We ran PBEsol+DMFT on MoWGe4 in No. 65 and found that its coefficient of the T-linear term in the electronic heat capacity is 3.126 mJ/(mol K²). When 1T-Nb2CS2 in No. 164 is calculated with PBEsol+DMFT, the coefficient of the T-linear term in the electronic heat capacity is 3.305 mJ/(mol K²). We ran PBEsol+DMFT on VWS2Se2 in No. 8 and found that its coefficient of the T-linear term in the electronic heat capacity is 8.418 mJ/(mol K²). We ran PBEsol+DMFT on V6C3B in R3 and found that its coefficient of the T-linear term in the electronic heat capacity is 17.23 mJ/(mol K²). When a (100) film of CaNiCN (about 9 Å thick (on the ordered crystal's own axes)) is calculated with PBEsol+DMFT, the coefficient of the T-linear term in the electronic heat capacity is 2.664 mJ/(mol K²). We ran PBEsol+DMFT on Hf2Ti2P in P-3m1 and found that its coefficient of the T-linear term in the electronic heat capacity is 12.065 mJ/(mol K²). We ran PBEsol+DMFT on MgRu2Sn2 in No. 127 and found that its coefficient of the T-linear term in the electronic heat capacity is 5.250 mJ/(mol K²). We ran PBEsol+DMFT on PtZnCo7 in No. 44 and found that its coefficient of the T-linear term in the electronic heat capacity is 148.32 mJ/(mol K²). We ran PBEsol+DMFT on TiNb3W3Al in No. 146 (+1.5% axial strain in the [11-20] direction) and found that its coefficient of the T-linear term in the electronic heat capacity is 9.336 mJ/(mol K²). When CoPd in P4/nmm is calculated with PBEsol+DMFT, the coefficient of the T-linear term in the electronic heat capacity is 63.08 mJ/(mol K²). When CaVPt2Sn in No. 119 is calculated with PBEsol+DMFT, the coefficient of the T-linear term in the electronic heat capacity is 15.010 mJ/(mol K²). We ran PBEsol+DMFT on V4AgS8 in I-4m2 and found that its coefficient of the T-linear term in the electronic heat capacity is 58.49 mJ/(mol K²).